{"compound": "Ta2Nb9", "space_group": "C2/m", "method": "PBEsol+DMFT", "electronic heat capacity coefficient [mJ/(mol K²)]": 40.90}
{"compound": "GdCoSi3", "space_group": "I4mm, No. 107", "method": "PBEsol+DMFT", "electronic heat capacity coefficient [mJ/(mol K²)]": 3.910}
{"compound": "Y2CoAl", "space_group": "P4/mmm", "system": "(110) surface, 9.6 Å film", "method": "PBEsol+DMFT", "electronic heat capacity coefficient [mJ/(mol K²)]": 16.916}
{"compound": "CoCu5Al", "space_group": "I4mm, No. 107", "method": "PBEsol+DMFT", "electronic heat capacity coefficient [mJ/(mol K²)]": 49.595}
{"compound": "BaNiCu2", "space_group": "R-3m, No. 166", "method": "PBEsol+DMFT", "electronic heat capacity coefficient [mJ/(mol K²)]": 6.788}
{"compound": "Nb4Mo", "space_group": "I4/m, No. 87", "method": "PBEsol+DMFT", "electronic heat capacity coefficient [mJ/(mol K²)]": 15.580}
{"compound": "Ni3InAl2", "space_group": "P4/mmm, No. 123", "system": "(110) face, 4.1 Å thick film", "method": "PBEsol+DMFT", "electronic heat capacity coefficient [mJ/(mol K²)]": 14.988}
{"compound": "ZrCoGe2", "space_group": "P4/nmm, No. 129", "method": "PBEsol+DMFT", "electronic heat capacity coefficient [mJ/(mol K²)]": 6.084}